First-principles data

cubic Sm2Zr2O7 (space group Fd-3m)
functional: r2SCAN
density of states effective mass for electrons: 0.78 mₑ
effective conduction band density of states (300 K): 1.7e+19 per cm³
energy separation between the two lowest conduction bands: 1.32 eV
hole mass: 1.6 mₑ
density-of-states mass md* for holes: 6.3 mₑ
effective density of states for holes at T = 300 K: 4e+20 per cm³

orthorhombic RhAu5Zn6 (space group Immm)
functional: r2SCAN
Rh-site Vzz: 0.78 ×10²¹ V/m²

hexagonal K2NaBi (space group P6_3/mmc), neutral K vacancy, supercell of 32 atoms
functional: mBEEF
remark: doubtful
total magnetization of the cell: 0.999 μB

tetragonal CdIn2Se4 (space group I-42m)
functional: r2SCAN+rVV10 shifted to the HSE06 gap
calculated absorption edge offset above Eg: 0.05 eV
optical absorption edge at 10 μm⁻¹ (direct transitions only): 2.96 eV
direct optical absorption coefficient α at λ = 589 nm: 4.2 per μm
ideal solar cell efficiency for a 0.5 μm thick absorber with direct absorption only: 27.2 %

Rb2Zn3O4 (space group C2/c)
functional: r2SCAN
average frequency weighted by the Rb partial VDOS: 97 cm-1
average frequency weighted by the Zn partial VDOS: 184 cm-1
average frequency weighted by the O partial VDOS: 380 cm-1

tetragonal Cu2VS4 (space group P-42m)
functional: r2SCAN+D3(BJ)
mean atomic volume: 20.2 Å3/atom

monoclinic LaSbS2Br2 (space group P2_1/c), Br-on-S antisite defect, lattice site 4e (0.16, 0.07, 0.81), growth environment where the defect forms most readily
functional: r2SCAN+rVV10 with HSE06 band edges
remark: further charges may be stable
defect formation energy at the valence band maximum (q = +1): -0.80 eV
defect formation energy at the valence band maximum (q = 0): 1.25 eV

orthorhombic In4Ga2P3As3 (space group Pmm2)
functional: PET-MAD-S 1.6 (machine-learned potential)
lowest zone-center optical phonon frequency (negative if imaginary): 44.76 cm-1
orientation-averaged phonon thermal conductivity at 300 K: 17.11 W/mK
isotopically pure lattice thermal conductivity κ_pure at 300 K, averaged over x, y and z: 17.22 W/mK

monoclinic RbAuH2S2 (space group Pm)
functional: rev-vdW-DF2
average electron effective mass: 0.24 mₑ

tetragonal Y2Pt3AuAl4 (space group P-4m2)
functional: r2SCAN
dNN(Pt–Al): 2.42 Å
dNN(Au–Al): 2.53 Å
dNN(Y–Pt): 3.22 Å

orthorhombic Y2TiO5, O vacancy
functional: the study of a defect (r2SCAN, against HSE06's band edges)
O vacancy formation energy under O-poor conditions with the Fermi level at mid-gap: -1.46 eV

orthorhombic Sr6In5Al (space group Cmmm)
functional: r2SCAN
indium 5s occupation number per atom: 1.6
normalized first moment of the occupied In 5s projected density of states about EF: -5.17 eV
indium 5p occupation number per atom: 2.6
normalized first moment of the occupied In 5p projected density of states about EF: -1.22 eV
aluminum 3p occupation number per atom: 2.6
normalized first moment of the occupied Al 3p projected density of states about EF: -1.15 eV

Ti2SnC MAX phase (space group P63/mmc)
functional: HSE06
calculated Eg: 0.00 eV

rhombohedral SrNi4O8 (space group R-3m)
functional: GW (G₀W₀@r2SCAN)
quasiparticle renormalization factor Z at the VBM: 0.55
QP weight at the CBM: 0.66

tetragonal Zn3MnFe8O16 (space group P-4m2)
functional: r2SCAN+U
energy above hull (E_hull): 0.0 meV/atom
theoretical density: 5.21 g/cc

C13H12N4O7 (space group P-1)
functional: r2SCAN+rVV10
effective hole mass along a direction 10° from the a axis: 15 mₑ
hole effective mass at 22° from the normal to the ac plane: 33 mₑ

forsterite (Mg2SiO4) (space group Pnma), Si-on-Mg antisite defect, 4c site (0.22, 0.25, 0.49)
functional: r2SCAN with HSE06 band edges
remark: further charges may be stable
ε(2+/0) − Ev: 4.94 eV
Ec − ε(2+/0): 1.76 eV

2H-SiC (space group P6_3mc), In substituting for Si
functional: r2SCAN, against HSE06's band edges
acceptor transition level relative to the valence band maximum: 0.25 eV
depth ΔE of the deepest defect level from the closer of Ec and Ev: 0.25 eV

tetragonal Y3Ni2Au (space group P4/mmm), keeping the Y3Ni2Cu lattice
functional: r2SCAN
lowest zone-center optical phonon frequency (negative if imaginary): 53.23 cm-1

monoclinic AgCo(SeO4)2 (space group C2/m)
functional: r2SCAN+U
net spin moment: 0.00 Bohr magnetons per atom

CuAlSnSe4 (space group I-4)
functional: r2SCAN+rVV10
phonon cut-off frequency ν_max: 370 cm-1
highest LO phonon frequency at Γ: 370 cm-1
centroid of the phonon DOS: 166 cm-1
θD (from mean phonon frequency): 318 K
width of the largest phonon bandgap: 106 cm-1
ZPVE: 30.8 meV/atom

monoclinic NiAu2 (space group C2/m), P = 16 GPa
functional: HSE06
remark: doubtful: the cell isn't fully relaxed
net spin moment: 0.31 Bohr magnetons per atom

tetragonal TiAu2Zn (space group P4/mmm)
functional: SevenNet-l3i5 (machine-learned potential)
lowest zone-center optical phonon frequency (negative if imaginary): 50.76 cm-1

orthorhombic Ag2O3 (space group Fdd2)
functional: r2SCAN with spin–orbit coupling
remark: The undoped crystal's own electrons and holes change the coefficient by 10 μV/K or more up to 10¹⁹ per cm³ at 600 K and up to 10²⁰ at 900 K, and the second set's often at heavier doping and lower temperature too. Those values, of which some even have their sign reversed, hang on the gap, and on giving electrons and holes the same relaxation time. r2SCAN usually makes a gap too narrow. HSE06 gives these bands a gap of 1.71 eV
thermopower S (undoped, T = 600 K): -479 μV K⁻¹
thermopower S (undoped, T = 900 K): -356 μV K⁻¹

CaS2O6, Sc substituting for Ca in a sheet, 1 out of 4
functional: r2SCAN
substitutional energy: 2.19 eV

HfNbCrN3 (space group C2/c)
functional: HSE12s
remark: doubtful: it includes the strain energy of another functional's geometry
relative energy vs. Imm2 ordering: -16.37 meV/atom

rhombohedral NaMgIn(SO4)3 (space group R3c)
functional: r2SCAN
Na-site Vzz: -0.83 ×10²¹ V/m²
electric field gradient asymmetry η at the sodium nucleus: 0.00
absolute value of eQV_zz/h at the sodium nucleus: 2.09 MHz
Na NQR frequency ν_NQR (highest line): 1.05 MHz
Mg-site Vzz: -0.127 ×10²¹ V/m²
electric field gradient asymmetry η at the magnesium nucleus: 0.00

tetragonal Li2SrGeTe4 (space group I-42m), (100) facet
functional: HSE06, as a correction to r2SCAN+rVV10
remark: about 1.1 eV less on a face of like energy
surface HSE06-calculated ionization energy (IE): 5.73 eV
surface HSE06 electron affinity: 5.14 eV

Tl3Mg2VF9 (space group P-3m1)
functional: r2SCAN+U
dNN(Mg–F): 2.02 Å
dNN(V–F): 2.12 Å
dNN(Tl–F): 2.90 Å

hexagonal ScPdSi (space group P-62m)
functional: r2SCAN
single-crystal elastic constant C11: 230 GPa
single-crystal elastic constant C12: 76.6 GPa
single-crystal elastic constant C13: 112 GPa
single-crystal elastic constant C33: 204 GPa
single-crystal elastic constant C44: 86.0 GPa

monoclinic La4SiAsSe2 (space group P2/m)
functional: r2SCAN+rVV10
La-5d N(EF) per eV per La atom: 0.40
La-4f N(EF) per eV per La atom: 0.058
Si-3p N(EF) per eV per Si atom: 0.13
As-4s N(EF) per eV per As atom: 0.001
As-4p N(EF) per eV per As atom: 0.053
Se-4p N(EF) per eV per Se atom: 0.047

tetragonal Ti2MnNiIr2Ga2 (space group P-4m2), Mössbauer hyperfine parameters of 193Ir
functional: r2SCAN
site-averaged isomer shift δIS (rel. to Ir metal): 0.68 mm/s